First-principles data

Calculations on hexagonal Y₃Fe₃Bi (P6₃/m) with r2SCAN yield an electrons per atom (filled shells, Bi 6p) of 3.8 and a band centre from the Fermi level (filled shells, Bi 6p) of -2.71 eV.
With r2SCAN, we obtain for cubic TiPdCu₄ (F4̄3m) a bulk modulus of 172 GPa.
Calculations on YMgNi (P-62m) with r2SCAN yield a states at the Fermi level of 0.91 per eV per atom.
With HSE06, we obtain for monoclinic Cd₃Cu₂ZnO₆ (C2) a largest spin moment on one atom of 0.768 μB.
With r2SCAN+rVV10, we obtain for Au(001) bonded to YPO₄(100) (zircon type) (remark: this method failed a lab check: a work of adhesion's change between two substrates) a work of separation of 0.69 J/m², a work of adhesion (at most twice the metal's surface energy) of 0.69 J/m² and a contact angle of 121 degrees.
Calculations on monoclinic K₂NaHgF₆ (P2₁/c) with r2SCAN yield a calculated least direct gap of 0.29 eV and a calculated band gap with spin-orbit coupling of 0.30 eV.
Calculations on Sr4PtAu (P4/mmm) with r2SCAN yield a unscreened plasma energy of free electrons of 3.06 eV, a lowest plasmon of 9.74 eV, a plasmonic quality −ε1/ε2 at 633 nm of 0.88, a sunlight absorbed by an opaque piece of 40 %, a daylight through a 10 nm film of 48 % and a width of hyperbolic range of 0.00 eV.
With r2SCAN, we obtain for monoclinic NbCrSi₄ (C2/m) a nearest neighbours (Cr–Si) of 2.52 Å, a nearest neighbours (Si–Si) of 2.53 Å and a nearest neighbours (Nb–Si) of 2.65 Å.
With r2SCAN, we obtain for orthorhombic La₂Cu₂Ag (Cmmm) a shear modulus of 17.1 GPa, a Young's modulus of 46.7 GPa, a Poisson ratio of 0.37, a density of 7.32 g/cm³, a hydrostatic bulk modulus of 57.3 GPa and a universal anisotropy index of 0.34.
With r2SCAN, we obtain for rhombohedral Ta₂V₃Mn (R3̄m) a resistivity times mean free path along worst axis of 17.8 ×10⁻¹⁶ Ω m².
With WC, we obtain for BaTlSe6I (P-6m2) (remark: doubtful: it includes the strain energy of another functional's geometry) a formation energy of -0.45 eV per atom.
Calculations on tetragonal Rb₃Mn₂F₇ (I4/mmm) with r2SCAN+U yield a mean Bader basin volume (Rb) of 24.6 Å³, a mean Bader basin volume (Mn) of 9.7 Å³ and a mean Bader basin volume (F) of 15.2 Å³.
With r2SCAN+rVV10, we obtain for P21/c ZrO2(110) on graphene (remark: this method missed its lab check) a static permittivity of the film along the normal of 20.8.
With r2SCAN+rVV10, we obtain for monoclinic Rb₂ReI₄Br₂ (C2/m) a mean Bader charge (Rb) of 0.85 e, a mean Bader charge (Re) of 1.18 e, a mean Bader charge (I) of -0.45 e and a mean Bader charge (Br) of -0.54 e.
Calculations on orthorhombic Sc₂Pt₄GaGe (Amm2) with r2SCAN yield a formation energy of -1.08 eV per atom.
Calculations on orthorhombic Nb₁₄WPt (Cmmm) with r2SCAN yield a mean Bader charge (Nb) of 0.19 e, a mean Bader charge (W) of -0.80 e and a mean Bader charge (Pt) of -1.80 e.